formula, space group, case, functional, result
tantalum niobium oxide TaNbO₅, Cc, hole carriers, r2SCAN+SOC, Seebeck coefficient at 600 K and a carrier concentration of 1e+18 cm⁻³ 772 μV K⁻¹; Seebeck coefficient at 600 K and a carrier concentration of 1e+19 cm⁻³ 574 μV K⁻¹; Seebeck coefficient at 600 K and a carrier concentration of 1e+20 cm⁻³ 378 μV K⁻¹; Seebeck coefficient at 600 K and a carrier concentration of 1e+21 cm⁻³ 193 μV K⁻¹
zinc chromium tin oxide ZnCr₂SnO₆, R3, -, r2SCAN+U, effective density of states for holes at T = 300 K 4.6e+20 cm⁻³; E(VB) − E(VB−1) in the spin channel of the valence-band maximum 0.04 eV; ΔE to VB top of opposite spin 1.02 eV